{"compound": "tetragonal CdHgTe₄Zn₂", "space_group": "No. 121", "method": "SevenNet-0+D3(BJ) (machine-learned potential)", "volume of the unit cell [Å³]": 501.8, "number of formula units Z": 2}
{"compound": "rhombohedral AgNdSeTe", "space_group": "No. 166", "method": "MACE-MPA-0+D3(BJ) (machine-learned potential)", "volume of the unit cell (hexagonal axes, Z = 6) [Å³]": 668.9}
{"compound": "Al3BN4", "space_group": "P3m1", "method": "r2SCAN", "volume of the unit cell (8 atoms) [Å³]": 74.73}
{"compound": "MgHfSi2O7", "space_group": "C2", "method": "PBEsol", "volume of the unit cell [Å³]": 251.8, "number of formula units Z": 2}
{"compound": "tetragonal In₂KNaSi₂", "space_group": "No. 99", "method": "GAM", "volume of the unit cell [Å³]": 161.2, "number of atoms in the cell": 6}
{"compound": "orthorhombic BeC₄Mg", "space_group": "No. 65", "method": "SCAN", "volume of the unit cell [Å³]": 134.4, "number of formula units Z": 2, "volume per atom [Å³]": 11.20}
{"compound": "L12 LaPd3", "space_group": "Pm-3m", "method": "CHGNet 0.3.0 (machine-learned potential)", "volume of the unit cell [Å³]": 75.75, "number of formula units Z": 1, "volume per atom [Å³]": 18.94}
{"compound": "trigonal Be₂CaP₂", "space_group": "No. 164", "method": "r2SCAN", "volume of the unit cell [Å³]": 80.20, "number of atoms in the cell": 5}